Computed values

We ran r²SCAN on Pd6AuH3 [P1, No. 1] and found that its bulk resistivity times mean free path along the axis where the product is largest is 14.3 ×10⁻¹⁶ Ω m².

We ran r2SCAN+rVV10 on As10Te3 [R-3m, No. 166] and found that its bulk resistivity times mean free path along the axis where the product is largest is 135 ×10⁻¹⁶ Ω m².

When NaTl2 [I4/mmm] is calculated with r²SCAN, the bulk resistivity times mean free path along the axis where the product is largest is 19.5 ×10⁻¹⁶ Ω m².

When La2Ni3IrGe4 [P4mm, No. 99] is calculated with r²SCAN, the bulk resistivity times mean free path along the axis where the product is largest is 38.3 ×10⁻¹⁶ Ω m².

We ran r²SCAN on Nb5Mo4Zn [P4/mmm, No. 123] and found that its bulk resistivity times mean free path along the axis where the product is largest is 25.6 ×10⁻¹⁶ Ω m².

We ran r²SCAN on Y4Ru3Ga [P4/mmm, No. 123] and found that its bulk resistivity times mean free path along the axis where the product is largest is 12.8 ×10⁻¹⁶ Ω m².

When CaLa2Co2 [Cmmm] is calculated with r²SCAN, the bulk resistivity times mean free path along the axis where the product is largest is 70.7 ×10⁻¹⁶ Ω m².

When HfMoGa6 [P4/mmm, No. 123] is calculated with r²SCAN, the bulk resistivity times mean free path along the axis where the product is largest is 28.8 ×10⁻¹⁶ Ω m² and the transport spin polarisation is 8 %.

We ran r²SCAN on Pd3Pt3Cu2 [Pmmm, No. 47] and found that its bulk resistivity times mean free path along the axis where the product is largest is 7.15 ×10⁻¹⁶ Ω m².

We ran r²SCAN on VPd5P [P4/mmm] and found that its bulk resistivity times mean free path along the axis where the product is largest is 23.5 ×10⁻¹⁶ Ω m² and its transport spin polarisation is -5 %.

We ran r²SCAN on Sr2AlSnS5 [Cmc21, No. 36] and found that its bulk resistivity times mean free path along the axis where the product is largest is 77.9 ×10⁻¹⁶ Ω m².

We ran r²SCAN on Ti4AuInN2 [P-6m2] and found that its bulk resistivity times mean free path along the axis where the product is largest is 31.2 ×10⁻¹⁶ Ω m².